First-principles data

Ba2LaAu (P4mm); DFT (r2SCAN); magnetisation μ_0M: 0.044 T; spin polarisation at the Fermi level: 4 %
Co2VTi (P4/mmm, No. 123); DFT (r2SCAN); magnetisation μ_0M: 0.69 T; spin polarisation at the Fermi level: 72 %
ReAg6Cl12 (R-3, No. 148); r²SCAN+rVV10; magnetisation μ_0M: 0.029 T; spin polarisation at the Fermi level: 82 %
ZnFe8 (I4/mmm, No. 139); DFT (r2SCAN); magnetisation μ_0M: 2.29 T; spin polarisation at the Fermi level: -50 %
VNi3Pd12 (P4/mmm); DFT (r2SCAN); magnetisation μ_0M: 0.22 T
RhCr5 (Cmmm, No. 65); DFT (r2SCAN); magnetisation μ_0M: 0.46 T; spin polarisation at the Fermi level: 83 %
CoEuOSe (P6_3mc, No. 186); DFT (r2SCAN); magnetisation μ_0M: 0.62 T; spin polarisation at the Fermi level: 100 %
Mn4Ni15Al (P4/mmm); DFT (r2SCAN); magnetisation μ_0M: 1.20 T; spin polarisation at the Fermi level: -35 %
SnIn3Ba4 (Pmm2, No. 25); DFT (r2SCAN); magnetisation μ_0M: 0.022 T; spin polarisation at the Fermi level: -15 %
RhCo3 (Pmmn, No. 59); DFT (r2SCAN); magnetisation μ_0M: 1.62 T; spin polarisation at the Fermi level: -62 %
AgBa6Si2 (Immm, No. 71); DFT (r2SCAN); magnetisation μ_0M: 0.006 T; spin polarisation at the Fermi level: -24 %
Rh3Ce2Ge5 (Ibam, No. 72); DFT (r2SCAN); magnetisation μ_0M: 0.015 T; spin polarisation at the Fermi level: 6 %
UIn3Cl7 (Cm, No. 8); r²SCAN+U; magnetisation μ_0M: 0.066 T
Rh4Ce5 (Pnma, No. 62); DFT (r2SCAN); magnetisation μ_0M: 0.25 T; spin polarisation at the Fermi level: 58 %
CoKSbF6 (P3, No. 143); r²SCAN+U; magnetisation μ_0M: 0.26 T
PuTlO (P4/nmm, No. 129); DFT (r2SCAN); magnetisation μ_0M: 0.90 T; spin polarisation at the Fermi level: 62 %
PuNp3O8 (Pm-3m, No. 221); DFT (r2SCAN); magnetisation μ_0M: 0.51 T
OsMnAcGe2 (I-4m2, No. 119); DFT (r2SCAN); magnetisation μ_0M: 0.32 T; spin polarisation at the Fermi level: 46 %
Pu3LiRb4O12 (I4/m, No. 87); r²SCAN+U; magnetisation μ_0M: 0.11 T
V2O3F (C2, No. 5); r²SCAN+U; magnetisation μ_0M: 0.56 T
PuYCsI6 (P312, No. 149); r²SCAN+U; magnetisation μ_0M: 0.14 T
VCuTl2Cl6 (P-3m1, No. 164); r²SCAN+U+rVV10; magnetisation μ_0M: 0.099 T
Fe2CaCsCl8 (C2/m, No. 12); r²SCAN+U+rVV10; magnetisation μ_0M: 0.29 T; spin polarisation at the Fermi level: -100 %
CoCdSrF6 (P-31c, No. 163); r²SCAN+U; magnetisation μ_0M: 0.25 T
AuPd8 (I4/mmm, No. 139); DFT (r2SCAN); magnetisation μ_0M: 0.21 T; spin polarisation at the Fermi level: -53 %
PdLi3F6 (R-3, No. 148); DFT (r2SCAN); magnetisation μ_0M: 0.10 T
SnPtBa4 (C2/c, No. 15); DFT (r2SCAN); magnetisation μ_0M: 0.018 T; spin polarisation at the Fermi level: -23 %
V4PdSe8 (F-43m, No. 216); DFT (r2SCAN); magnetisation μ_0M: 0.29 T; spin polarisation at the Fermi level: 27 %
IrK2Cl4F2 (C2/m, No. 12); DFT (r2SCAN); magnetisation μ_0M: 0.056 T
Ag2RuLa6 (P2_1/c, No. 14); DFT (r2SCAN); magnetisation μ_0M: 0.030 T; spin polarisation at the Fermi level: 3 %
Co5MoTi6 (Cmmm, No. 65); DFT (r2SCAN); magnetisation μ_0M: 0.22 T; spin polarisation at the Fermi level: 61 %
PuK2RbBr6 (P2_1/c, No. 14); r²SCAN+rVV10; magnetisation μ_0M: 0.16 T